Simulation summary

Q: What does WC give for SrTiF6 in R-3m?
A: The unit cell volume (hexagonal axes, 24 atoms) is 309.9 Å³.

Q: What does SevenNet-l3i5 (machine-learned potential) give for Al2TaTi in P3m1?
A: The cell volume V is 204.9 Å³ and the number of formula units Z is 3.

Q: What does PBEsol give for GaAg4 in I-42m?
A: The unit cell volume is 179.6 Å³ and the number of atoms in the cell is 10.

Task: estimate the LDA result for NbScLa2O7 in Ama2.
Answer: cell volume (Z = 4) 577.4 Å³ and volume per atom 13.12 Å³

Task: estimate the r2SCAN result for Zn4SSe3 in Pmn21.
Answer: cell volume 350.5 Å³ and number of formula units Z 2

Q: What does PBEsol give for cubic double perovskite WMnSr2O6 (remark: doubtful)?
A: The cell volume is 491.2 Å³ and the number of formula units Z is 4.

Task: estimate the r2SCAN result for SnSO4 in P21/c.
Answer: cell volume (Z = 4) 363.6 Å³

Q: What does r2SCAN give for RhAgS2 in P63/mmc?
A: The conventional cell volume is 154.6 Å³ and the number of atoms in the cell is 8.

Q: What does HSE06 give for ZnAu2GeS4 in I-4?
A: The unit cell volume (Z = 2) is 340.7 Å³.

Q: What does PBEsol give for MgBaSi in Pnma?
A: The conventional cell volume is 320.0 Å³ and the number of formula units Z is 4.

Task: estimate the rVV10 result for TaHfTiSe6 in Cm.
Answer: volume of the unit cell 426.5 Å³ and number of atoms in the cell 18

Q: What does PBEsol give for AlPtCoTi in Pmmm?
A: The cell volume V is 53.97 Å³ and the number of formula units Z is 1.

Q: What does PBEsol give for TaNa2NO6 in R32?
A: The volume of the conventional unit cell (hexagonal axes, Z = 3) is 432.5 Å³.

Task: estimate the HSE06 result for Ca4B6O13 in I-43m.
Answer: unit-cell volume 490.4 Å³ and number of formula units Z 2

Task: estimate the rVV10 result for RuHfBr6 in P-31m.
Answer: unit cell volume 229.6 Å³ and number of atoms in the cell 8

Task: estimate the HSEsol result for Pb3Au6Nb2Ta in Cmmm.
Answer: unit cell volume 471.2 Å³ and number of formula units Z 2